Simulation summary

When a S dopant on a N site (SN) in zinc cyanamide in I4̄2d is calculated with r2SCAN with HSE06 band edges (remark: further charges may be stable), the transition level above valence band (+1/-1) is 2.76 eV and the transition level below conduction band (+1/-1) is 2.14 eV.
We ran HSE06 on the B-N pair (BSi–NO) in alpha-quartz silicon dioxide and found that its binding energy (positive if they attract) (Fermi level at mid-gap) is 0.08 eV, its binding energy (positive if they attract) (Fermi level at the conduction band's bottom) is -1.77 eV and its binding energy (positive if they attract) (between neutral defects) is 1.73 eV.
We ran r2SCAN+rVV10 on C₁₆H₁₀ClCuN₅O in P1̄ and found that its net magnetic moment is 0.00 μB/atom.
We ran r2SCAN+rVV10 on CdMgCa₂S₄ in P4/mmm and found that its net magnetic moment is 0.00 μB/atom.
When a vacancy on the S sublattice (VS) in SbS₂ in C2/m (4i site at (0.49, 0, 0.68)) is calculated with r2SCAN+rVV10 with HSE06 band edges (remark: further charges may be stable), the transition level above valence band (+1/0) is 0.21 eV, the transition level below conduction band (+1/0) is 1.14 eV, the transition level above valence band (0/-2) is 0.70 eV and the transition level below conduction band (0/-2) is 0.64 eV.
When a vacancy on the Bi sublattice (VBi) in BWO in Aea2 (in the growth limit that most favours this defect) is calculated with r2SCAN with HSE06 band edges (remark: By its imaginary polar vibration the perfect crystal would distort at 0 K, and these numbers are for the undistorted form), the formation energy with Fermi level at valence band top (charge +3) is 2.22 eV, the formation energy with Fermi level at valence band top (charge +2) is 2.27 eV, the formation energy with Fermi level at valence band top (charge +1) is 3.40 eV and the formation energy with Fermi level at valence band top (charge -3) is 8.09 eV.
We ran r2SCAN with HSE06 band edges on interstitial Be in CdBeS2 in Pna21 and found that its zero phonon line (hole capture at charge +1) is 2.33 eV, its relaxation energy (hole capture at charge +1) is 0.84 eV, its mean phonon energy (hole capture at charge +1) is 43 meV, its lower bound on the Huang Rhys factor (hole capture at charge +1) is 19.5, its classical barrier to nonradiative capture (hole capture at charge +1) is 0.66 eV and its emission peak if radiative (hole capture at charge +1) is 1.49 eV.
When ZrCu₂Bi₂O₄Se₂ in I4/mmm is calculated with r2SCAN, the hole mass (in the ab plane) is 0.87 m_e and the hole mass (along c) is 0.98 m_e.
When RuCo₂Mn in P4/mmm is calculated with r2SCAN + spin-orbit coupling, the spin magnetisation is 0.20 T.
We ran r2SCAN+rVV10 on the (101̄) surface plane of InTe₂Se in P2₁/m (terminated by TeSe over Te) and found that its outer atoms move out from slab middle (Se) is -0.03 Å and its outer atoms move out from slab middle (Te) is 0.09 Å.
When rock-salt HgSe in Fm-3m is calculated with HSE06, the theoretical band gap is 0.00 eV. Experiment gives HgSe (F-43m) a band gap of 0.0 eV (zero-gap material).
When ScNaCl₄ in Pbcn is calculated with r2SCAN+rVV10, the mean Bader basin volume (Na) is 9.2 Å³, the mean Bader basin volume (Sc) is 9.6 Å³ and the mean Bader basin volume (Cl) is 32.2 Å³.
When Co4NiCu3 in R-3m is calculated with SOGGA, the net magnetic moment is 0.87 μB/atom.
We ran r2SCAN+rVV10 on NdSBr in P2₁/c (remark: 4f levels left out) and found that its energy above hull is 0.0 meV/atom and its density is 5.06 g/cm³. When it is measured, the density is 5.1 g/cm³ (monoclinic, X-ray density).
When the Co₂FeAl (110)/PbBi₂S₄ (001) interface is calculated with r2SCAN+rVV10, the shortest distance across is 2.27 Å.
We ran r2SCAN on Au₈Si in I4/mmm and found that its states at the Fermi level per eV per atom of its element (Au 5d) is 0.10 and its states at the Fermi level per eV per atom of its element (Si 3p) is 0.60.